Computed values

compound; space group; system; functional; result
monoclinic CuNbTe2 (copper niobium telluride); P21/m; (10-1) slab; RPBE; "adsorption energy of atomic hydrogen at the GGA-RPBE level 0.43 eV; OH adsorption energy using the revised PBE functional of Hammer, Hansen and Nørskov 0.11 eV; ΔE(*H) − ΔE(*OH) (GGA-RPBE) 0.31 eV"
FeB-type ZrGe; -; (210) slab; RPBE; adsorption energy of atomic hydrogen at the GGA-RPBE level -0.08 eV
tetragonal Cu5Hg2BeGe2Te10; I-4; (001) slab; RPBE; "adsorption energy of atomic hydrogen at the GGA-RPBE level 0.45 eV; CO adsorption energy using the revised PBE functional of Hammer, Hansen and Nørskov -0.02 eV; ΔE(*H) − ΔE(*CO) (GGA-RPBE) 0.47 eV"
orthorhombic Ti3MnB4 (titanium manganese boride); Pmmm; (010) slab, slab: large; RPBE; adsorption energy of atomic hydrogen at the GGA-RPBE level -1.159 eV
tetragonal intermetallic Ti3Cu4; I4/mmm; (001) slab; RPBE; adsorption energy of atomic hydrogen at the GGA-RPBE level -0.49 eV
CaIn; I4/mmm; (101) surface; RPBE; "adsorption energy of atomic hydrogen at the GGA-RPBE level -0.20 eV; CH3 adsorption energy using the revised PBE functional of Hammer, Hansen and Nørskov 0.59 eV; ΔE(*H) − ΔE(*CH3) (GGA-RPBE) -0.79 eV"
hexagonal intermetallic Sr2PdCu; P63/mmc; (0001) slab, slab: large; RPBE; "adsorption energy of atomic hydrogen at the GGA-RPBE level -0.35 eV; adsorption energy of atomic sulfur at the GGA-RPBE level -2.497 eV; hydrogen adsorption energy minus sulfur adsorption energy calculated with the RPBE functional 2.15 eV"